Q: What does r²SCAN give for CuPd$_4$V (Pmmm, No. 47)?
A: The elastic constant (C44) is 88.2 GPa, the elastic constant (C55) is 29.5 GPa and the elastic constant (C66) is 98.5 GPa.

Task: estimate the r2SCAN+rVV10 result for C₁₃H₁₂AgN₃O₃ (P-1).
Answer: elastic constant (C44) 17.7 GPa, elastic constant (C55) 5.3 GPa, elastic constant (C66) 3.9 GPa, elastic constant (C14) 2.5 GPa, elastic constant (C15) 0.0 GPa and elastic constant (C16) -1.3 GPa

Q: What does r2SCAN+rVV10 give for C$_{10}$H$_{10}$Li$_2$O$_8$S$_2$ (P2$_1$/c, No. 14)?
A: The elastic constant (C11) is 70.9 GPa, the elastic constant (C12) is 14.7 GPa, the elastic constant (C13) is 12.3 GPa, the elastic constant (C22) is 42.3 GPa, the elastic constant (C23) is 17.4 GPa and the elastic constant (C33) is 40.4 GPa.

Q: What does r2SCAN+U give for Mg$_3$O$_{20}$Ti$_9$ (P1, No. 1)?
A: The elastic constant (C11) is 279 GPa, the elastic constant (C12) is 174 GPa, the elastic constant (C13) is 104 GPa, the elastic constant (C22) is 276 GPa, the elastic constant (C23) is 101 GPa and the elastic constant (C33) is 277 GPa.

Task: estimate the r2SCAN+rVV10 result for IrCoTe₄ (P2/m, monoclinic).
Answer: elastic constant (C11) 55.6 GPa, elastic constant (C12) 32.4 GPa, elastic constant (C13) 33.5 GPa, elastic constant (C22) 129 GPa, elastic constant (C23) 64.7 GPa and elastic constant (C33) 133 GPa

Q: What does r²SCAN give for MgSeO3·2H2O (P21/c)?
A: The elastic constant (C11) is 141 GPa, the elastic constant (C12) is 32.0 GPa, the elastic constant (C13) is 30.6 GPa, the elastic constant (C22) is 77.5 GPa, the elastic constant (C23) is 29.3 GPa and the elastic constant (C33) is 64.7 GPa.

Task: estimate the r2SCAN+rVV10 result for AsBiSb$_2$ (R3m, No. 160).
Answer: elastic constant (C11) 77.1 GPa, elastic constant (C12) 29.6 GPa, elastic constant (C13) 15.6 GPa, elastic constant (C33) 32.1 GPa, elastic constant (C44) 10.2 GPa and elastic constant (C14) -2.6 GPa

Q: What does r²SCAN give for Cu$_2$GeMnS$_2$Te$_2$ (C2, No. 5)?
A: The elastic constant (C11) is 93.5 GPa, the elastic constant (C12) is 50.8 GPa, the elastic constant (C13) is 40.7 GPa, the elastic constant (C22) is 82.3 GPa, the elastic constant (C23) is 54.0 GPa and the elastic constant (C33) is 95.1 GPa.

Task: estimate the r²SCAN result for AsSSc$_4$Se$_2$ (P2/m, No. 10).
Answer: elastic constant (C44) 72.5 GPa, elastic constant (C55) 72.5 GPa, elastic constant (C66) 55.7 GPa, elastic constant (C15) -22.6 GPa, elastic constant (C25) 22.9 GPa and elastic constant (C35) 0.1 GPa

Task: estimate the r²SCAN result for AgCu$_7$ (P4/mmm, No. 123).
Answer: elastic constant (C11) 185 GPa, elastic constant (C12) 136 GPa, elastic constant (C13) 135 GPa, elastic constant (C33) 184 GPa, elastic constant (C44) 77.8 GPa and elastic constant (C66) 82.7 GPa

Q: What does r2SCAN+rVV10 give for La6ZnSb2 (P-62m)?
A: The elastic constant (C11) is 73.0 GPa, the elastic constant (C12) is 33.0 GPa, the elastic constant (C13) is 33.4 GPa, the elastic constant (C33) is 74.0 GPa and the elastic constant (C44) is 29.6 GPa.

Q: What does r2SCAN+rVV10 give for Y6SiTe3Se2 (C2/m)?
A: The elastic constant (C44) is 59.0 GPa, the elastic constant (C55) is 59.0 GPa, the elastic constant (C66) is 44.5 GPa, the elastic constant (C15) is -22.3 GPa, the elastic constant (C25) is 22.2 GPa and the elastic constant (C35) is 0.4 GPa.

Task: estimate the r²SCAN result for As$_3$PSe$_4$Y$_8$ (R$\bar{3}$m, No. 166).
Answer: elastic constant (C11) 152 GPa, elastic constant (C12) 41.1 GPa, elastic constant (C13) 55.0 GPa, elastic constant (C33) 129 GPa, elastic constant (C44) 68.3 GPa and elastic constant (C14) -21.1 GPa

Task: estimate the r2SCAN+rVV10 result for C$_{16}$H$_6$O$_{10}$Ti$_2$ (I4$_1$22, No. 98).
Answer: elastic constant (C11) 44.1 GPa, elastic constant (C12) 42.5 GPa, elastic constant (C13) 17.2 GPa, elastic constant (C33) 129 GPa, elastic constant (C44) 22.9 GPa and elastic constant (C66) 21.1 GPa

Task: estimate the r²SCAN result for delta-lithium metaaluminate.
Answer: elastic constant (C11) 350 GPa, elastic constant (C12) 127 GPa, elastic constant (C13) 101 GPa, elastic constant (C33) 227 GPa, elastic constant (C44) 180 GPa and elastic constant (C66) 195 GPa

Task: estimate the r²SCAN result for Al$_3$C$_4$Hf$_2$ (P6$_3$/mmc, No. 194).
Answer: elastic constant (C11) 443 GPa, elastic constant (C12) 121 GPa, elastic constant (C13) 92.4 GPa, elastic constant (C33) 376 GPa and elastic constant (C44) 183 GPa

Task: estimate the r2SCAN+rVV10 result for MnSb2Se4 (C2/m).
Answer: elastic constant (C44) 2.6 GPa, elastic constant (C55) 15.4 GPa, elastic constant (C66) 32.9 GPa, elastic constant (C15) -3.4 GPa, elastic constant (C25) 0.1 GPa and elastic constant (C35) -0.4 GPa

Task: estimate the r2SCAN+rVV10 result for As$_2$BaSb (C2/m, No. 12).
Answer: elastic constant (C11) 69.8 GPa, elastic constant (C12) 23.3 GPa, elastic constant (C13) 27.4 GPa, elastic constant (C22) 75.9 GPa, elastic constant (C23) 16.2 GPa and elastic constant (C33) 70.4 GPa

Task: estimate the r²SCAN result for CaCuRu (Imma, No. 74).
Answer: elastic constant (C44) 62.7 GPa, elastic constant (C55) 49.9 GPa and elastic constant (C66) 39.9 GPa

Q: What does r²SCAN give for LiPdGaO4 (Imma)?
A: The elastic constant (C11) is 231 GPa, the elastic constant (C12) is 64.4 GPa, the elastic constant (C13) is 91.4 GPa, the elastic constant (C22) is 249 GPa, the elastic constant (C23) is 101 GPa and the elastic constant (C33) is 205 GPa.

Q: What does r2SCAN+rVV10 give for CuF$_2$Se$_6$ (P$\bar{1}$, No. 2)?
A: The elastic constant (C11) is 22.4 GPa, the elastic constant (C12) is 18.7 GPa, the elastic constant (C13) is 8.5 GPa, the elastic constant (C22) is 45.1 GPa, the elastic constant (C23) is 21.1 GPa and the elastic constant (C33) is 70.8 GPa.

Task: estimate the r²SCAN result for CoInZr$_3$ (C2/m, No. 12).
Answer: elastic constant (C11) 136 GPa, elastic constant (C12) 61.1 GPa, elastic constant (C13) 79.8 GPa, elastic constant (C22) 154 GPa, elastic constant (C23) 96.3 GPa and elastic constant (C33) 161 GPa

Q: What does r²SCAN give for Ca$_3$SiZn$_3$ (C2/m, No. 12)?
A: The elastic constant (C11) is 73.8 GPa, the elastic constant (C12) is 34.4 GPa, the elastic constant (C13) is 24.2 GPa, the elastic constant (C22) is 77.8 GPa, the elastic constant (C23) is 30.8 GPa and the elastic constant (C33) is 82.6 GPa.

Task: estimate the r²SCAN result for GaInS$_3$ (P6$_1$, No. 169).
Answer: elastic constant (C11) 50.9 GPa, elastic constant (C12) 22.3 GPa, elastic constant (C13) 19.7 GPa, elastic constant (C33) 66.1 GPa and elastic constant (C44) 23.1 GPa

Task: estimate the r²SCAN result for Ag4SiO4 (P42/n).
Answer: elastic constant (C16) -1.6 GPa

Task: estimate the r²SCAN result for CoSc$_3$Zn$_2$ (P4/mmm, No. 123).
Answer: elastic constant (C11) 139 GPa, elastic constant (C12) 58.1 GPa, elastic constant (C13) 67.1 GPa, elastic constant (C33) 119 GPa, elastic constant (C44) 71.9 GPa and elastic constant (C66) 66.4 GPa

Task: estimate the r²SCAN result for Ti6ZnAs2 (P-62m).
Answer: elastic constant (C11) 254 GPa, elastic constant (C12) 95.0 GPa, elastic constant (C13) 96.1 GPa, elastic constant (C33) 188 GPa and elastic constant (C44) 91.6 GPa

Q: What does r²SCAN give for Cd$_2$O$_6$TeTl$_2$ (C2/m, No. 12)?
A: The elastic constant (C44) is 13.5 GPa, the elastic constant (C55) is 14.3 GPa, the elastic constant (C66) is 30.2 GPa, the elastic constant (C15) is -6.0 GPa, the elastic constant (C25) is -2.3 GPa and the elastic constant (C35) is -6.7 GPa.

Q: What does r²SCAN give for La$_5$Sn (Cmmm, No. 65)?
A: The elastic constant (C11) is 52.1 GPa, the elastic constant (C12) is 20.5 GPa, the elastic constant (C13) is 28.9 GPa, the elastic constant (C22) is 54.6 GPa, the elastic constant (C23) is 23.2 GPa and the elastic constant (C33) is 49.0 GPa.

Task: estimate the r²SCAN result for AuCTi$_2$Zr (P4/mmm, No. 123).
Answer: elastic constant (C11) 360 GPa, elastic constant (C12) 88.8 GPa, elastic constant (C13) 72.3 GPa, elastic constant (C33) 367 GPa, elastic constant (C44) 89.5 GPa and elastic constant (C66) 104 GPa

Q: What does r²SCAN give for ZrMnFe (Amm2)?
A: The elastic constant (C11) is 213 GPa, the elastic constant (C12) is 61.4 GPa, the elastic constant (C13) is 49.0 GPa, the elastic constant (C22) is 209 GPa, the elastic constant (C23) is 50.3 GPa and the elastic constant (C33) is 216 GPa.

Task: estimate the r²SCAN result for C$_2$Zr$_3$ (P$\bar{3}$m1, No. 164).
Answer: elastic constant (C11) 331 GPa, elastic constant (C12) 93.0 GPa, elastic constant (C13) 64.5 GPa, elastic constant (C33) 236 GPa, elastic constant (C44) 19.8 GPa and elastic constant (C14) -18.8 GPa